When ZnInGaTe4 in I-4 is calculated with SOGGA, the unit cell volume is 426.5 Å³, the number of atoms in the cell is 14 and the volume per atom is 30.46 Å³. We ran r2SCAN+D3(BJ) on zircon-type YVO4 and found that its cell volume (24 atoms) is 316.7 Å³.